## PtBiSe (#198)
r2SCAN results
isochoric heat capacity (50 K): 35.1 J/(mol K)
isochoric heat capacity (100 K): 59.4 J/(mol K)
isochoric heat capacity (200 K): 70.2 J/(mol K)
isochoric heat capacity (298 K): 72.9 J/(mol K)
isochoric heat capacity (600 K): 74.4 J/(mol K)
isochoric heat capacity (1000 K): 74.7 J/(mol K)

## WNbS4 (#10)
PBEsol+DMFT results
electronic heat capacity coefficient γ: 10.242 mJ/(mol K²)

## Co2NiCu3Sn2 (Pm), +0.5% uniaxial strain along [001]
PBEsol+DMFT results
electronic heat capacity coefficient γ: 29.856 mJ/(mol K²)

## BaZnGeSe4 (Ama2)
r2SCAN+rVV10 results
isochoric heat capacity (50 K): 71.4 J/(mol K)
isochoric heat capacity (100 K): 123.9 J/(mol K)
isochoric heat capacity (200 K): 157.5 J/(mol K)
isochoric heat capacity (298 K): 166.6 J/(mol K)
isochoric heat capacity (600 K): 172.2 J/(mol K)
isochoric heat capacity (1000 K): 173.6 J/(mol K)